Computed values

Crystal  Space group  Theory  Sommerfeld constant γ [mJ/(mol K²)]  measured
scandium monocarbide  C2/c, #15  PBEsol with the coupling to phonons  2.43  ScC (Fm-3m): Sommerfeld coefficient = 6 mJ/(mol K²) (low-temperature specific heat)